Simulation summary

Within r2SCAN meta-GGA, rankinite (Ca3Si2O7) is found to have a formation energy of -3.30 eV per atom. When it is measured, the formation enthalpy is -3940.1 kJ/mol (298 K). tetragonal Ca1 Ge2 N2 Sr1 in P4mm, no. 99 ((1,1) superlattice) was studied in HSE06 hybrid DFT, where its formation energy equals -0.55 eV per atom. monoclinic C4 Nb1 Sc2 U1 in P2/m, no. 10 was studied in r2SCAN meta-GGA, where its plasma frequency equals 3.19 eV, its rms Fermi velocity equals 3.28 ×10⁵ m/s, its resistivity times mean free path equals 17.0 ×10⁻¹⁶ Ω m², its lowest plasma frequency equals 2.61 eV, its highest plasma frequency equals 3.50 eV and its resistivity times mean free path along best axis equals 14.7 ×10⁻¹⁶ Ω m². Within r2SCAN meta-GGA, FePt6Au in P4/mmm is found to have a mean interband ε2 from 800 to 2500 nm of 62. The (010) surface of Er2Si2O7 in P21/c was studied in r2SCAN meta-GGA, where its surface energy equals 1.24 J/m². Within r2SCAN meta-GGA, tetragonal Al6 Cr1 Li1 in P4/mmm, no. 123 is found to have an electrons per atom (filled shells, Cr 3d) of 5.3, a band centre from the Fermi level (filled shells, Cr 3d) of -2.12 eV, an electrons per atom (filled shells, Al 3p) of 2.3 and a band centre from the Fermi level (filled shells, Al 3p) of -4.07 eV. Within HSE06 with spin–orbit coupling, electrons in AuAlTe2 in Ibam is found to have a highest power factor over relaxation time (with a coefficient of at least 100 microvolt per K, 900 K) of 10 ×10¹⁰ W/(m K² s). Within WC, Y2SnN in R-3m is found to have a density of states within about 0.2 eV of the Fermi level of 0.282 states/eV per atom and a mean Fermi velocity of 5.946 10⁵ m/s. Electrons in ZnBe2Se3 in Cc was studied in HSE06 with spin–orbit coupling, where its highest power factor over relaxation time (300 K) equals 7.7 ×10¹⁰ W/(m K² s), its highest power factor over relaxation time (600 K) equals 24 ×10¹⁰ W/(m K² s) and its highest power factor over relaxation time (900 K) equals 42 ×10¹⁰ W/(m K² s). Within r2SCAN meta-GGA, hexagonal Ba1 Ge1 O6 Te1 in P-6c2, no. 188 is found to have a largest Pockels coefficient of 0.84 pm/V, a largest n3r of 5.26 pm/V and a largest n3r over the permittivity along the field of 0.54 pm/V. Within r2SCAN+rVV10, P-4m2 Si3Ge(112) [diamond structure (110)] on P4mm BaTiO3(110), fit 2 is found to have a work of separation of 1.74 J/m², a shortest distance across of 1.70 Å and an interface dipole of 1.60 eV. monoclinic C12H8N4S4Zn in C2/c, no. 15 was studied in r2SCAN+rVV10, where its mean Bader basin volume (Zn) equals 11.3 Å³, its mean Bader basin volume (C) equals 10.4 Å³, its mean Bader basin volume (N) equals 16.8 Å³, its mean Bader basin volume (H) equals 6.3 Å³ and its mean Bader basin volume (S) equals 29.0 Å³.